DFT results

r2SCAN run on CoRh2 (space group P-3m1, no. 164) finished: partial DOS of Co 3d states at E_F per eV and Co atom = 1.04, partial DOS of Rh 4d states at E_F per eV and Rh atom = 1.14
r2SCAN run on HfTi4Ir (space group C2/m, no. 12), 193Ir Mössbauer spectrum finished: isomer shift at Ir nuclei with respect to a metallic Ir absorber = 2.03 mm/s
r2SCAN run on CsHgZnF6 (space group Imma, no. 74) finished: partial DOS of Hg 5d states at E_F per eV and Hg atom = 0.59, partial DOS of Zn 3d states at E_F per eV and Zn atom = 0.26, partial DOS of F 2p states at E_F per eV and F atom = 0.27
TASK run on COSe (space group R3m, no. 160), +1.5% (10-10) biaxial strain (remark: doubtful) finished: harmonic mean of the directional hole effective masses = 3.427 m_e
r²SCAN+U+rVV10 run on NiICl (space group C2/m) finished: effective hole mass parallel to b = 0.27 m_e, c-axis hole effective mass = 11 m_e
r2SCAN run on Ti5Ir3 (space group P63/mcm, no. 193) finished: Ti 3d orbital occupancy per atom = 2.9, band center ε_3d − E_F of occupied Ti states = -2.05 eV, Ir 5d orbital occupancy per atom = 8.0, band center ε_5d − E_F of occupied Ir states = -3.46 eV
r2SCAN run on Sc4PS4 (space group I4/m, no. 87) finished: ε_1 at 633 nm = 7.3, imaginary part of the dielectric function at 633 nm = 4.7
r2SCAN run on ordered Sc3Se0.5S1.5 (space group P21/m, no. 11) finished: K_0 = 87 GPa
r²SCAN+U run on MnPtTeO6 (space group P-31c, no. 163), T/K = 600 finished: median free path ℓ of the phonons that carry heat = 22 nm, v_median of heat-carrying phonons = 2.8 km/s, median relaxation time τ of the heat carriers = 7.4 ps
r²SCAN+U run on ordered K0.5Li0.5PuCl4 (space group P2/m, no. 10) finished: calculated min. direct gap = 2.02 eV, bandgap calculated with spin–orbit coupling (SOC) = 1.84 eV
r2SCAN run on Pd7Al2Sn (space group I4/mmm, no. 139) finished: principal component of the electric field gradient at the aluminum site = -0.09 ×10²¹ V/m², EFG asymmetry parameter η at the Al site = 0.00, Al quadrupolar coupling magnitude = 0.324 MHz, maximum aluminum nuclear quadrupole resonance (NQR) frequency = 0.097 MHz, principal component of the electric field gradient at the tin site = -2.60 ×10²¹ V/m², EFG asymmetry parameter η at the Sn site = 0.00
r²SCAN+rVV10 shifted to the HSE06 gap run on C5H11N (space group P21/c, no. 14) finished: refractive index extrapolated to infinite wavelength = 1.59, optical dielectric constant = 2.54, real refractive index (589 nm) = 1.61, optical anisotropy Δn in the long-wavelength limit = 0.016, birefringence (λ = 589 nm) = 0.017, constringence = 63